DFT results

Y₂ZrN₃ in I4/mmm, (001) facet; RPBE; adsorption energy of atomic nitrogen at the GGA-RPBE level 0.26 eV